DFT results

compound; space group; theory; remark; result
Hf2ZrTiO8; P-42m; PBEsol; doubtful: it includes the strain energy of another functional's geometry; Zr3TiO8–Hf3TiO8 mixing energy (P-43m endmembers as reference) 0.182 meV per atom
TiNbCN; P4/mmm, no. 123; MACE-MPA-0 (machine-learned potential); -; bulk modulus K 295 GPa